Task: estimate the an independent-particle absorption spectrum (r2SCAN+rVV10, shifted to HSE06's gap) result for orthorhombic GeS (Pnma) (gap: HSE06, wavelength: 589, thickness: 500).
Answer: computed energy of the absorption threshold above the fundamental gap 0.68 eV, refractive index at a wavelength of 589 nm 3.75 and birefringence at a wavelength of 589 nm 0.203
Measurements on GeS (Pnma) find a refractive index of 3.48 (at 589 nm).